First-principles data

Compound  Symmetry  Theory  Result
SrVTeO6  P312  r2SCAN  VB1–VB2 splitting in the spin channel of the VBM 2.13 eV
Cs$_{2}$RuBr$_{6}$  No. 139  r²SCAN+rVV10  VB1–VB2 splitting in the spin channel of the VBM 0.51 eV
InUCl6  R-3  r²SCAN+U  VB1–VB2 splitting in the spin channel of the VBM 0.00 eV
Tl$_{2}$Ra$_{2}$Cu$_{2}$HgO$_{8}$  No. 107  r2SCAN  VB1–VB2 splitting in the spin channel of the VBM 0.02 eV
cordylite (NaBaCe$_{2}$(CO$_{3}$)$_{4}$F)  -  r²SCAN+U  VB1–VB2 splitting in the spin channel of the VBM 0.00 eV; energy separation between the spin-up and spin-down valence-band maxima 1.75 eV
K4CeY3Te8  R-3m  r²SCAN+rVV10  VB1–VB2 splitting in the spin channel of the VBM 0.74 eV; energy separation between the spin-up and spin-down valence-band maxima 0.71 eV
orthorhombic perovskite CeLuO$_{3}$  -  r²SCAN+U  VB1–VB2 splitting in the spin channel of the VBM 0.00 eV; energy separation between the spin-up and spin-down valence-band maxima 2.28 eV
Ba$_{2}$BiAmO$_{6}$  No. 12  r2SCAN  VB1–VB2 splitting in the spin channel of the VBM 0.17 eV